{"compound": "hexagonal BaSrPt2", "space_group": "P-6m2", "method": "DFT (r2SCAN)", "volume of the conventional unit cell [Å³]": 116.2, "number of formula units Z": 1, "volume per atom [Å³]": 29.05}
{"compound": "Y3CTe2", "space_group": "C2/c", "method": "r²SCAN+rVV10", "volume of the conventional unit cell [Å³]": 595.9, "number of formula units Z": 4}
{"compound": "cubic Tl2Ta2Si3O12", "space_group": "P213", "method": "DFT (r2SCAN)", "volume of the unit cell (76 atoms) [Å³]": 1059, "volume per atom [Å³]": 13.93}
{"compound": "tetragonal Ti2CoZn", "space_group": "P4/mmm", "method": "PET-OMat-S (machine-learned potential)", "volume of the conventional unit cell (Z = 1) [Å³]": 57.40}